DFT results

r²SCAN predicts that Hf3Sc in contact with a-HfSiO4 (remark: a learned potential made the glass) has a Φ_m,vac (separated metal slab) of 3.19 eV and a work of adhesion W_ad for rigid separation of 2.80 J/m^2.